Computed values

r2SCAN predicts that rhombohedral Li4Pa3PuSe8 in #166 has a magnitude of the Pa spin magnetic moment with spin-orbit coupling of 1.16 μB and a magnitude of the Pu spin magnetic moment with spin-orbit coupling of 4.85 μB.
r²SCAN+rVV10 predicts that orthorhombic MnInSn2Se5 in #36 has a magnitude of the Mn spin magnetic moment with spin-orbit coupling of 3.98 μB and a total m_s (with SOC) of 4.01 μB per formula unit.
r²SCAN+U predicts that triclinic NiTeO2 in #1 has a magnitude of the Ni spin magnetic moment with spin-orbit coupling of 1.59 μB.
r2SCAN gives rock-salt americium monosulfide a magnitude of the Am spin magnetic moment with spin-orbit coupling of 6.17 μB and a total m_s (with SOC) of 6.76 μB per formula unit.